{"formula": "BiRhSe", "sg": "P213, cubic", "case": "P replacing Se (PSe)", "xc": "r²SCAN with HSE06 band edges", "transition level above valence band (0/-1) [eV]": 0.00, "transition level below conduction band (0/-1) [eV]": 0.70}
{"formula": "wurtzite gallium(III) nitride", "sg": "P63mc, hexagonal", "case": "Zn replacing Ga (ZnGa)", "measured": "GaN (P63mc): defect level above the valence band = 1.42 eV (for Zn, acceptor, deepest of four Zn levels, low-temperature photoluminescence); GaN (wurtzite, P63mc): defect level above the valence band = 340 meV (for Zn, acceptor)", "xc": "DFT-HSE06", "remark": "further charges may be stable", "transition level above valence band (0/-1) [eV]": 0.36, "transition level below conduction band (0/-1) [eV]": 2.83}